Calculated properties

Calculations on K2IrOs3O12 (C2) with r2SCAN yield an occupation n_3p per K atom of 6.0, a normalized first moment of the occupied K 3p projected density of states about E_F of -13.43 eV, an occupation n_5d per Ir atom of 6.6, a normalized first moment of the occupied Ir 5d projected density of states about E_F of -3.73 eV, an occupation n_5d per Os atom of 5.1 and a normalized first moment of the occupied Os 5d projected density of states about E_F of -5.28 eV. With r2SCAN, we obtain for orthorhombic Na₂PdN₄O₈ (Pna2₁) an occupation n_4d per Pd atom of 8.8, a centre of gravity of the occupied Pd 4d states with respect to the top of the valence band of -2.13 eV, an occupation n_2p per N atom of 2.5, a centre of gravity of the occupied N 2p states with respect to the top of the valence band of -7.66 eV, an occupation n_2p per O atom of 4.5 and a centre of gravity of the occupied O 2p states with respect to the top of the valence band of -4.17 eV. Calculations on tetragonal Sn₉La₂Sr (P4/mmm) with r2SCAN yield an occupation n_5p per Sn atom of 2.5 and a normalized first moment of the occupied Sn 5p projected density of states about E_F of -2.71 eV. Calculations on (H3O)Ga(H5O2)F5·2H2O (Pc) with r²SCAN+rVV10 yield an occupation n_4s per Ga atom of 0.4, a centre of gravity of the occupied Ga 4s states with respect to the top of the valence band of -5.58 eV, an occupation n_4p per Ga atom of 0.6, a centre of gravity of the occupied Ga 4p states with respect to the top of the valence band of -3.39 eV, an occupation n_2p per O atom of 5.0 and a centre of gravity of the occupied O 2p states with respect to the top of the valence band of -3.15 eV.